Simulation summary

* CaFe2ScN3 in Cm: DFT (r2SCAN) max. atomic moment 2.78 Bohr magnetons, magnetic polarization J 0.00 T, E(lowest non-FM order) − E(FM) -253 meV per magnetic atom
* Cu₂IrO₄ in No. 227: DFT (r2SCAN) max. atomic moment 0.33 Bohr magnetons, magnetic polarization J 0.12 T, Fermi-level spin polarization magnitude 53 %, E(lowest non-FM order) − E(FM) 10 meV per magnetic atom